{"compound": "BaFe₄As₁₂ skutterudite", "method": "r²SCAN", "cell volume (34 atoms) [Å³]": 591.9}
{"compound": "hexagonal Zn₃Al intermetallic", "space_group": "P6₃/mmc", "method": "PBEsol", "cell volume [Å³]": 118.3, "number of formula units Z": 2, "volume per atom [Å³]": 14.79}